crystal	symmetry	functional	long-wavelength refractive index	optical permittivity ε_opt	refractive index n (λ = 589 nm)	long-wavelength refractive-index anisotropy	birefringence Δn at 589 nm	V_d
triclinic Cr(NH3)2HP2O7·3H2O	P-1, no. 2	r²SCAN+U+rVV10 shifted to the HSE06 gap	1.57	2.45	1.58	0.018	0.020	68